Ru$_3$RhAl$_4$ (Cmmm, no. 65) by LDA → volume of the conventional unit cell 207.1 Å³, number of formula units Z 2
SrCuPtSn2 (I-4m2) by r2SCAN+SOC → unit cell volume (10 atoms) 232.4 Å³
ZrCoAl2 (Pnma) by r2SCAN → unit cell volume 498.6 Å³, number of formula units Z 8
RaSnO$_3$ (P6$_3$/mmc, no. 194) by r2SCAN → unit-cell volume (20 atoms) 313.2 Å³
HgNpVI$_6$ (P312, no. 149) by r2SCAN+U+rVV10 → conventional cell volume (Z = 1) 399.0 Å³, volume per atom 44.33 Å³
Mg$_5$In$_5$Ga$_2$ (C2/m, no. 12) by r2SCAN → cell volume 529.0 Å³, number of atoms in the cell 24
ZnInAsTe (R3m) by r2SCANh → cell volume V (hexagonal axes, 12 atoms) 341.2 Å³
ZrSe (P63mc) by r2SCAN → unit cell volume (4 atoms) 96.72 Å³, volume per atom 24.18 Å³
Ta3IrO8 (P2/m) by PBE → volume of the unit cell (12 atoms) 142.6 Å³, volume per atom 11.89 Å³
Ti$_2$RuZn (Fm-3m, no. 225) by r2SCAN → volume of the conventional unit cell 238.1 Å³, number of atoms in the cell 16
CaCe$_2$N$_3$ (C2/m, no. 12) by r2SCAN → cell volume 385.7 Å³, number of formula units Z 4
rock-salt potassium hydride by r2SCAN → unit cell volume 180.2 Å³, number of formula units Z 4
Hf$_3$Ru$_2$Ni (P4/mmm, no. 123) by r2SCAN → unit cell volume 99.10 Å³, number of atoms in the cell 6, volume per atom 16.52 Å³
Ru$_3$Zn$_2$Ge (P2/m, no. 10) by PBEsol → unit-cell volume 79.70 Å³, number of formula units Z 1
Ga$_3$AlAsBi$_3$ (Pmm2, no. 25) by PBEsol → conventional cell volume (Z = 1) 234.4 Å³
CePt$_5$ (P6/mmm, no. 191) by WC → unit-cell volume 108.6 Å³, number of formula units Z 1, volume per atom 18.09 Å³
SrN2 (P42/mnm) by r2SCAN → unit cell volume (6 atoms) 100.2 Å³
rutile-type palladium difluoride (P4$_2$/mnm, no. 136) by PBE → unit cell volume (Z = 2) 85.35 Å³, volume per atom 14.23 Å³
CoRuNi2Si4 (Pm) by PBE → unit cell volume (Z = 1) 100.0 Å³, volume per atom 12.50 Å³
CdSnO3 (Pnma) by r2SCAN+rVV10 → volume of the unit cell 240.2 Å³, number of formula units Z 4
trichromium dicarbide (Cr$_3$C$_2$) (Pnma, no. 62) by r2SCAN → unit cell volume (20 atoms) 178.2 Å³
LiCuO (I4/mmm, no. 139) by r2SCAN → unit cell volume 270.0 Å³, number of formula units Z 8, volume per atom 11.25 Å³
NbRhAs (Pnma, no. 62) by r2SCAN → cell volume 184.9 Å³, number of formula units Z 4, volume per atom 15.41 Å³
HgIF (R3m, no. 160) by r2SCAN+rVV10 → cell volume V (hexagonal axes) 231.8 Å³, number of atoms in the cell 9